Computed values

Formula	Symmetry	System	Theory	Remark	Result	experiment
Li2O	Fm-3m	-	r2SCANh	-	elastic constant C33 223 GPa; elastic constant C44 65.4 GPa; elastic constant C66 65.4 GPa	C44 67 GPa
TiVC$_2$	I4$_1$/amd, No. 141	-	PBEsol	-	density 5.50 g/cm³; energy above competing phases 33 meV/atom; states at Fermi level 0.31 per eV per atom	-
HfSe$_2$	R-3m, No. 166	at 300 K	r2SCAN+rVV10	-	frequency below which heat is carried in 100 nm grains (50%) 57 cm-1; frequency below which heat is carried in 100 nm grains (90%) 117 cm-1	-
NaBaAgSnSe$_4$	I-4, No. 82	-	SevenNet-0 (machine-learned potential)	-	lowest optical phonon at the zone centre (negative if imaginary) 27.33 cm⁻¹	-
Bi$_2$O$_3$	P2$_1$/c, No. 14	n-type carriers	HSE06+SOC	-	Seebeck coefficient at 900 K (doping 1e+18 per cm³) -735 μV/K; Seebeck coefficient at 900 K (doping 1e+19 per cm³) -536 μV/K; Seebeck coefficient at 900 K (doping 1e+20 per cm³) -338 μV/K; Seebeck coefficient at 900 K (doping 1e+21 per cm³) -142 μV/K	-
Si2HCl5	P21/c	at 0.5 GPa	r2SCAN+D3(BJ)-ATM	-	calculated smallest direct gap 5.241 eV	-
P21/c Ag2SiS3(10-1) on Fd-3m Si(111)	-	-	r2SCAN+rVV10	-	shortest distance across 2.20 Å	-
Y2Mg3Rh2	C2/m	-	r²SCAN	-	plasma frequency 4.05 eV; rms Fermi velocity 4.98 ×10⁵ m/s; resistivity times mean free path 15.9 ×10⁻¹⁶ Ω m²; lowest plasma frequency 3.09 eV; highest plasma frequency 4.56 eV; resistivity times mean free path along best axis 12.4 ×10⁻¹⁶ Ω m²	-
Zr4NiP	I422	-	r²SCAN	-	magnetic moment 0.0 μB/atom	-
Cs$_2$UMo$_3$O$_{12}$	P2/c, No. 13	-	HSE06	-	sizes of the largest moments within atomic spheres (Mo) 0.46 μB	-
Rb$_2$U$_2$O$_7$	P2$_1$/c, No. 14	-	r2SCAN+SOC	-	undoped Seebeck coefficient (900 K) -98 μV/K	-
BaGe$_7$N$_{10}$	Pc, No. 7	-	r²SCAN	-	electronic permittivity by r2SCAN 4.71	-
TlGaUBr$_6$	P-31c, No. 163	-	r2SCAN+U	-	other spins edge below the valence band top 0.36 eV; other spins edge above the conduction band bottom 1.00 eV	-
C4H6ClCuN10	P2/c	-	r2SCAN+SOC	The undoped crystal's own electrons and holes change the coefficient by 10 μV/K or more up to 10¹⁸ per cm³ at 300 K, up to 10²⁰ at 600 K and up to 10²⁰ at 900 K, and the second set's often at heavier doping and lower temperature too. Those values hang on the gap, and on giving electrons and holes the same relaxation time. r2SCAN usually makes a gap too narrow. HSE06 gives these bands a gap of 1.34 eV; The holes are so heavy that they may hop rather than move in bands, which the calculation assumes	undoped conductivity over relaxation time (best conducting, 300 K) 0.0025 ×10¹⁸ per Ω m s; undoped conductivity over relaxation time (best conducting, 600 K) 0.32 ×10¹⁸ per Ω m s; undoped conductivity over relaxation time (best conducting, 900 K) 1.5 ×10¹⁸ per Ω m s; undoped conductivity over relaxation time (second, 300 K) 0.00042 ×10¹⁸ per Ω m s; undoped conductivity over relaxation time (second, 600 K) 0.033 ×10¹⁸ per Ω m s; undoped conductivity over relaxation time (second, 900 K) 0.14 ×10¹⁸ per Ω m s	-
CoTi4(PO4)6	R-3	-	r2SCAN+U	-	electron density of states mass 17 m_e; effective density of conduction states at 300 K 1.7e+21 per cm³; distance to the next conduction band of its spin 0.00 eV; distance to the conduction bottom of the other spin 0.00 eV; hole mass 2.2 m_e; hole density of states mass 2.4 m_e	-
Tl$_2$InGaBr$_6$	R-3, No. 148	-	r2SCAN+SOC	-	r2SCAN gap with the coupling 1.64 eV	-
C$_{16}$H$_{16}$CdN$_6$O$_8$	P-1, No. 2	-	r2SCAN+rVV10	-	mean Bader basin volume (Cd) 14.9 Å³; mean Bader basin volume (C) 8.9 Å³; mean Bader basin volume (O) 15.2 Å³; mean Bader basin volume (N) 9.9 Å³; mean Bader basin volume (H) 5.5 Å³	-
ScFe$_5$Ga$_7$	Imm2, No. 44	-	vdW-DF-C09	-	density of states within about 0.4 eV of the Fermi level 0.632 states/eV per atom; spin polarisation near the Fermi level -19.49 %; largest spin moment on one atom 2.235 μB	-
WCr	Pm-3m	-	r²SCAN	-	mean Bader charge (W) -0.24 e; mean Bader charge (Cr) 0.24 e	-
Cd$_5$S$_3$Se$_2$	I-4m2, No. 119	-2% uniaxial strain along [001]	Stillinger-Weber (force field)	-	lowest optical phonon at the zone centre (negative if imaginary) 62.77 cm⁻¹	-
Pt4GeTe5	R-3m	+1.2% biaxial strain in the (11-20) plane	PET-OMat-S (machine-learned potential)	-	volume 23 Å³/atom	-
InSbO$_4$	P2$_1$/c, No. 14	-	r2SCAN shifted to the HSE06 gap	-	refractive index at long wavelengths 1.95; electronic permittivity 3.81; refractive index at 589 nm 2.00; birefringence at long wavelengths 0.074; birefringence at 589 nm 0.066; onset of direct absorption at 1 per μm 3.35 eV	-
TaNbW$_2$	Fm-3m, No. 225	-	mBEEF	-	calculated band gap 0.0 eV	-
PtIr$_5$S$_8$	F-43m, No. 216	-	r²SCAN	-	interband ε2 (3 eV) 15; interband ε2 (5 eV) 8.1	-
AgZnInTe$_3$	Cm, No. 8	Ag vacancy, in the growth that favours it most	r2SCAN+rVV10 with HSE06 band edges	-	formation energy with Fermi level at valence band top (charge +1) 1.28 eV; formation energy with Fermi level at valence band top (charge 0) 0.55 eV; formation energy with Fermi level at valence band top (charge -1) 0.58 eV	-
MgCd$_4$Te$_5$	R3m, No. 160	hole carriers	r2SCAN+SOC	-	Seebeck coefficient at 300 K (doping 1e+18 per cm³) 431 μV/K; Seebeck coefficient at 300 K (doping 1e+19 per cm³) 242 μV/K; Seebeck coefficient at 300 K (doping 1e+20 per cm³) 93 μV/K	-
Ca$_2$ZrS$_4$	Cmmm, No. 65	-	r2SCAN+rVV10	-	bulk modulus 49 GPa	-
MgB$_2$H$_6$	P1, No. 1	-	HSE06	-	calculated band gap 6.5 eV	-
MgGaF$_5$	P2$_1$2$_1$2$_1$, No. 19	-	r²SCAN	-	mean on site force constant (Mg) 184 N/m; mean on site force constant (Ga) 376 N/m; mean on site force constant (F) 146 N/m	-
Rb$_2$AmTe$_3$O$_{12}$	R-3m, No. 166	-	r²SCAN	-	distance to the next valence band of its spin 0.00 eV	-
Nb$_2$WMo	P4/mmm, No. 123	-	r²SCAN	-	shear modulus 79.7 GPa; Young's modulus 215 GPa; Poisson ratio 0.35; density 11.5 g/cm³; hydrostatic bulk modulus 236 GPa; universal anisotropy index 0.59	-
Ti4O7	P1	-	r2SCAN+U shifted to the HSE06 gap	-	refractive index at long wavelengths 2.75; electronic permittivity 7.54; refractive index at 589 nm 1.80; birefringence at long wavelengths 0.372; birefringence at 589 nm 0.546; onset of direct absorption at 1 per μm 1.26 eV	-